Calculated properties

At the PET-OMat-S (machine-learned potential) level, NbV2N [C2/m] shows a unit cell volume (8 atoms) of 100.9 Å³ and a volume per atom of 12.61 Å³.